DFT results

PET-OMAD, quasi-harmonic to first order, at constant pressure, on a structure that the potential relaxed and DFT didn't gives YRhP in #194 a Cp at 300 K (MLIP) of 70.2 J/(mol K).
a learned potential, quasi-harmonic to first order, at constant pressure, on a structure that the potential relaxed and DFT didn't gives MgPd₆PbB in #129 a Cp at 300 K (MLIP) of 210.6 J/(mol K).
a learned potential, quasi-harmonic to first order, at constant pressure, on a structure that the potential relaxed and DFT didn't gives Pt₂AlNbO₈ in #44 a Cp at 300 K (MLIP) of 209 J/(mol K).
a learned potential, quasi-harmonic to first order, at constant pressure, on a structure that the potential relaxed and DFT didn't gives AlB2-type ZrB2 in P6/mmm a Cp at 300 K (MLIP) of 48.3 J/(mol K). In the lab, it shows a heat capacity of 48.2 J/(mol K) (C32, 298 K).
a learned potential, quasi-harmonic to first order, at constant pressure, on a structure that the potential relaxed and DFT didn't gives Na₂MnTeO₆ in #146 a Cp at 300 K (MLIP) of 187 J/(mol K).
a learned potential, quasi-harmonic to first order, at constant pressure, on a structure that the potential relaxed and DFT didn't predicts that LaCrF₆ in #148 has a Cp at 300 K (MLIP) of 170.4 J/(mol K).
PET-OMAD, quasi-harmonic to first order, at constant pressure (on a structure that the potential relaxed and DFT didn't) predicts that TaSb in #191 has a Cp at 300 K (MLIP) of 48.8 J/(mol K).
a learned potential, quasi-harmonic to first order, at constant pressure, on a structure that the potential relaxed and DFT didn't gives LaTeBr in P4/nmm a Cp at 300 K (MLIP) of 74.7 J/(mol K).
PET-OMAD, quasi-harmonic to first order, at constant pressure (on a structure that the potential relaxed and DFT didn't) predicts that half-Heusler TaFeSb in F-43m has a Cp at 300 K (MLIP) of 70.2 J/(mol K).
a learned potential, quasi-harmonic to first order, at constant pressure, on a structure that the potential relaxed and DFT didn't predicts that MgRuSn in #129 has a Cp at 300 K (MLIP) of 71.1 J/(mol K).
a learned potential, quasi-harmonic to first order, at constant pressure, on a structure that the potential relaxed and DFT didn't gives Li₄MnZr₂Br₁₂ in #65 a Cp at 300 K (MLIP) of 475 J/(mol K).
a learned potential, quasi-harmonic to first order, at constant pressure, on a structure that the potential relaxed and DFT didn't gives LaNiGe in Pnma a Cp at 300 K (MLIP) of 75.0 J/(mol K).